Calculated properties

Task: estimate the MACE-MPA-0 (machine-learned potential) result for orthorhombic BiInPb in Pnma.
Answer: unit-cell volume 373.7 Å³ and number of formula units Z 4

Task: estimate the r2SCAN+U result for orthorhombic CuO3Ra2 in Immm.
Answer: unit-cell volume 221.5 Å³ and number of formula units Z 2